First-principles data

Task: estimate the DFT-r2SCAN result for half-Heusler HfRhSb (F-43m) (at 600 K).
Answer: median mean free path of heat-carrying phonons 25 nm, median phonon group velocity (heat-carrying modes) 2.4 km/s and median τ of heat-carrying phonons 9.3 ps

Task: estimate the DFT-r2SCAN result for VRh3 (Pm-3m) (at 300 K).
Answer: median mean free path of heat-carrying phonons 16 nm, median phonon group velocity (heat-carrying modes) 2.3 km/s and median τ of heat-carrying phonons 6.9 ps

Q: What does r2SCAN+U give for LuMnO3 (Pnma) (at 600 K)?
A: The median mean free path of heat-carrying phonons is 6.4 nm, the median phonon group velocity (heat-carrying modes) is 2.6 km/s and the median τ of heat-carrying phonons is 2.7 ps.

Task: estimate the DFT-r2SCAN result for CuO₇Rb₄Si₂ (P-1, No. 2) (at 300 K).
Answer: median mean free path of heat-carrying phonons 3.7 nm and median phonon group velocity (heat-carrying modes) 2.1 km/s

Task: estimate the DFT-r2SCAN result for FNb₃O₇ (Cm, No. 8) (at 600 K).
Answer: median mean free path of heat-carrying phonons 3.6 nm, median phonon group velocity (heat-carrying modes) 3.4 km/s and median τ of heat-carrying phonons 1.0 ps

Task: estimate the DFT-r2SCAN result for Ba₂IrO₆Zn (Fm-3m, No. 225) (at 300 K).
Answer: median mean free path of heat-carrying phonons 17 nm, median phonon group velocity (heat-carrying modes) 2.6 km/s and median τ of heat-carrying phonons 6.6 ps

Task: estimate the r2SCAN+rVV10 result for SrCaMgSbP (Cmc21) (at 600 K).
Answer: median mean free path of heat-carrying phonons 18 nm, median phonon group velocity (heat-carrying modes) 2.3 km/s and median τ of heat-carrying phonons 7.4 ps

Q: What does DFT-r2SCAN give for N₄TaTi₃ (Pm-3m, No. 221) (at 300 K)?
A: The median mean free path of heat-carrying phonons is 59 nm, the median phonon group velocity (heat-carrying modes) is 3.8 km/s and the median τ of heat-carrying phonons is 21 ps.

Q: What does DFT-r2SCAN give for Mg2TiSnO6 (R3) (at 600 K)?
A: The median mean free path of heat-carrying phonons is 29 nm, the median phonon group velocity (heat-carrying modes) is 4.3 km/s and the median τ of heat-carrying phonons is 5.2 ps.

Q: What does DFT-r2SCAN give for Cu₃Mn (Pm-3m, No. 221) (at 600 K)?
A: The median mean free path of heat-carrying phonons is 3.1 nm, the median phonon group velocity (heat-carrying modes) is 2.5 km/s and the median τ of heat-carrying phonons is 1.3 ps.

Q: What does DFT-r2SCAN give for La3Bi5O12 (I-43m) (at 300 K)?
A: The median mean free path of heat-carrying phonons is 63 nm, the median phonon group velocity (heat-carrying modes) is 2.1 km/s and the median τ of heat-carrying phonons is 22 ps.

Task: estimate the r2SCAN+rVV10 result for Ca₂Ga₂S₃Se₂ (P-3m1, No. 164) (at 300 K).
Answer: median mean free path of heat-carrying phonons 54 nm, median phonon group velocity (heat-carrying modes) 2.4 km/s and median τ of heat-carrying phonons 21 ps

Task: estimate the DFT-r2SCAN result for Ga₃Os (P4₂/mnm, No. 136) (at 600 K).
Answer: median mean free path of heat-carrying phonons 32 nm, median phonon group velocity (heat-carrying modes) 2.5 km/s and median τ of heat-carrying phonons 11 ps

Q: What does DFT-r2SCAN give for Ti3P-type GeTa₃ (at 300 K)?
A: The median mean free path of heat-carrying phonons is 56 nm, the median phonon group velocity (heat-carrying modes) is 2.2 km/s and the median τ of heat-carrying phonons is 26 ps.

Q: What does r2SCAN+U give for Co₂FeO₄ (Imma, No. 74) (at 600 K)?
A: The median mean free path of heat-carrying phonons is 73 nm, the median phonon group velocity (heat-carrying modes) is 3.7 km/s and the median τ of heat-carrying phonons is 16 ps.

Task: estimate the DFT-r2SCAN result for O₂Zr (Pnma, No. 62) (at 600 K).
Answer: median mean free path of heat-carrying phonons 14 nm, median phonon group velocity (heat-carrying modes) 3.7 km/s and median τ of heat-carrying phonons 3.4 ps

Q: What does DFT-r2SCAN give for Mg2ZnSeS2 (Cmc21) (at 300 K)?
A: The median mean free path of heat-carrying phonons is 130 nm, the median phonon group velocity (heat-carrying modes) is 2.5 km/s and the median τ of heat-carrying phonons is 50 ps.

Task: estimate the r2SCAN+rVV10 result for Cu₂Te₄W (P-42m, No. 111) (at 300 K).
Answer: median mean free path of heat-carrying phonons 53 nm, median phonon group velocity (heat-carrying modes) 1.5 km/s and median τ of heat-carrying phonons 31 ps

Q: What does DFT-r2SCAN give for MgSnTeO6 (P-31c) (at 300 K)?
A: The median mean free path of heat-carrying phonons is 86 nm, the median phonon group velocity (heat-carrying modes) is 3.9 km/s and the median τ of heat-carrying phonons is 21 ps.

Task: estimate the DFT-r2SCAN result for CuGeInS₄ (I-4, No. 82) (at 600 K).
Answer: median mean free path of heat-carrying phonons 49 nm, median phonon group velocity (heat-carrying modes) 2.3 km/s and median τ of heat-carrying phonons 18 ps

Task: estimate the DFT-r2SCAN result for B₃Nb₂ (Cmcm, No. 63) (at 300 K).
Answer: median mean free path of heat-carrying phonons 200 nm, median phonon group velocity (heat-carrying modes) 4.3 km/s and median τ of heat-carrying phonons 43 ps

Task: estimate the r2SCAN+rVV10 result for AgAlIn₄Se₈ (P-42m, No. 111) (at 300 K).
Answer: median mean free path of heat-carrying phonons 21 nm, median phonon group velocity (heat-carrying modes) 1.4 km/s and median τ of heat-carrying phonons 14 ps

Q: What does r2SCAN+U give for CrSbO5 (C2/c) (at 300 K)?
A: The median mean free path of heat-carrying phonons is 48 nm, the median phonon group velocity (heat-carrying modes) is 3.0 km/s and the median τ of heat-carrying phonons is 14 ps.

Q: What does r2SCAN+U give for NiO₆Sr₂Te (P2₁/c, No. 14) (at 300 K)?
A: The median mean free path of heat-carrying phonons is 11 nm, the median phonon group velocity (heat-carrying modes) is 2.8 km/s and the median τ of heat-carrying phonons is 3.7 ps.

Task: estimate the DFT-r2SCAN result for H₄La₂S (R-3m, No. 166) (at 300 K).
Answer: median mean free path of heat-carrying phonons 43 nm, median phonon group velocity (heat-carrying modes) 2.7 km/s and median τ of heat-carrying phonons 16 ps

Task: estimate the DFT-r2SCAN result for monticellite (CaMgSiO4) (Pnma) (at 300 K).
Answer: median mean free path of heat-carrying phonons 26 nm, median phonon group velocity (heat-carrying modes) 4.0 km/s and median τ of heat-carrying phonons 6.2 ps

Q: What does DFT-r2SCAN give for sodalite-type ClGa₃Ge₃Na₄O₁₂ (at 600 K)?
A: The median mean free path of heat-carrying phonons is 25 nm, the median phonon group velocity (heat-carrying modes) is 2.3 km/s and the median τ of heat-carrying phonons is 9.0 ps.

Q: What does DFT-r2SCAN give for Al₂Cr₃CuSe₈ (R3m, No. 160) (at 300 K)?
A: The median mean free path of heat-carrying phonons is 130 nm, the median phonon group velocity (heat-carrying modes) is 2.7 km/s and the median τ of heat-carrying phonons is 37 ps.

Task: estimate the r2SCAN+U result for B₂MnO₆Sr (R-3, No. 148) (at 600 K).
Answer: median mean free path of heat-carrying phonons 17 nm, median phonon group velocity (heat-carrying modes) 3.7 km/s and median τ of heat-carrying phonons 4.6 ps

Q: What does DFT-r2SCAN give for Ca₃FeN₃ (P6₃/m, No. 176) (at 300 K)?
A: The median mean free path of heat-carrying phonons is 37 nm, the median phonon group velocity (heat-carrying modes) is 3.7 km/s and the median τ of heat-carrying phonons is 8.3 ps.

Task: estimate the r2SCAN+rVV10 result for S₃Sb₂ (P-1, No. 2) (at 300 K).
Answer: median mean free path of heat-carrying phonons 16 nm, median phonon group velocity (heat-carrying modes) 1.4 km/s and median τ of heat-carrying phonons 11 ps

Task: estimate the DFT-r2SCAN result for Cu11V6O26 (P-1) (at 300 K).
Answer: median mean free path of heat-carrying phonons 21 nm, median phonon group velocity (heat-carrying modes) 2.7 km/s and median τ of heat-carrying phonons 7.5 ps